First-principles data

1. rhombohedral Rb$_{4}$Pu$_{3}$SnTe$_{8}$ in R-3m: r2SCAN+rVV10 spin polarization of the current 69 %
2. triclinic SnV$_{5}$(PO$_{4}$)$_{6}$ in P1: r2SCAN+U spin polarization of the current 100 %
3. monoclinic V$_{3}$MoSe$_{8}$ in Pm: r2SCAN+rVV10 spin polarization of the current 5 %